Computed values

Au4In3 in I4/mmm was studied in r2SCAN meta-GGA, where its unit cell volume equals 284.5 Å³, its number of atoms in the cell equals 14 and its volume per atom equals 20.32 Å³.